According to VASP (PBEsol), Li-doped ZnTe (10^19 cm⁻³) grown at 800 °C with an anion share of 1 (remark: in holes, at the solubility limit) has a common logarithm of the doping limit per cubic centimetre of 20.28.
According to HSE (25% exact exchange in Si, 33% in Ge) defect energies with mass action, germanium containing 10^20.25 gallium atoms per cm³ and grown at 900 °C (remark: in holes, at the solubility limit) has a common logarithm of the doping limit per cubic centimetre of 20.72.
According to HSE (33% exact exchange) defect energies in mass action, a sample of SnS grown at 420 °C (anion share 1) with 10^20.1 Na and 10^19.8 Sb dopant atoms per cubic centimeter (remark: in holes, at the solubility limit) has a common logarithm of the doping limit per cubic centimetre of 19.21.
According to VASP (PBEsol), Be-doped GaAs (10^20.48 cm⁻³) grown at 900 °C with an anion share of 0.72 (remark: in holes, at the solubility limit) has a common logarithm of the doping limit per cubic centimetre of 20.88.
At the DFT code (r²SCAN) level, GaSb doped to 10^20.56 cm⁻³ with zinc, grown at 700 °C in 10^−3 bar of hydrogen with the anion chemical potential a fraction 0.6 of the way from the anion-poor to the anion-rich limit, and subsequently annealed at 350 °C (remark: in holes, at the solubility limit) shows a common logarithm of the doping limit per cubic centimetre of 20.77.
At the VASP (PBEsol with hybrid band edges) level, Na-doped SnS (10^19.45 cm⁻³) grown at 420 °C with an anion share of 1 (remark: in holes, at the solubility limit) shows a common logarithm of the doping limit per cubic centimetre of 20.05.
At the VASP (PBEsol) level, CuInSe2:P ([P] = 10^18 cm⁻³, growth temperature 600 °C, anion share 1, Cu share 0.8) (remark: in holes, at the solubility limit) shows a common logarithm of the doping limit per cubic centimetre of 20.88.
At the VASP (PBEsol with hybrid band edges) level, Zn-doped GaAs (10^18.3 cm⁻³) grown at 800 °C with an anion share of 0.94 (remark: in holes, at the solubility limit) shows a common logarithm of the doping limit per cubic centimetre of 19.93.